First-principles data

Task: estimate the PBEsol+DMFT result for the (1 1 0) facet of Fe$_{4}$GaAl$_{5}$ (P4/mmm) (8.2 Å film).
Answer: coefficient of the T-linear term in the electronic heat capacity 95.27 mJ/(mol K²)

Task: estimate the r2SCAN result for Sc$_{5}$CSe$_{2}$ (Pbam).
Answer: energy above the ground-state hull 65 meV atom⁻¹, cohesive energy E$_{c}$ 5.20 eV per atom, DOS(E$_{F}$) 0.56 per eV per atom, band-structure Sommerfeld coefficient γ$_{band}$ 10.64 mJ/(mol K²) and mass density 4.41 g/cm³